First-principles data

- In2Cu3Pd3 in Pmmm: DFT-r2SCAN mean Bader charge on palladium atoms -0.47 e, mean Bader charge on copper atoms 0.04 e, mean Bader charge on indium atoms 0.65 e
- GaTh in Pnma: DFT-r2SCAN mean Bader charge on thorium atoms 1.23 e, mean Bader charge on gallium atoms -1.23 e